First-principles data

tetragonal TiNiCuSi2 in #119
functional: AM05
DOS near E_F (about ±0.2 eV): 0.386 states/eV per atom

triclinic NaFe2Mo3O12 in #2
functional: r²SCAN+U
maximum local spin magnetic moment μ_spin within a sphere: 3.99 μ_B